Calculations on Zn_i migration in 6H-zinc monosulfide (P63mc) (ion charge: 2, path: the easiest that leads in all three directions) with r2SCAN on a learned potential's paths yield a migration barrier in all three directions of 0.76 eV.